DFT results

r2SCAN predicts that Mg5Rh2Au (space group No. 55) has a mean Mg Bader volume of 6.0 Å3, a mean Rh Bader volume of 35.0 Å3 and a mean Au Bader volume of 33.3 Å3.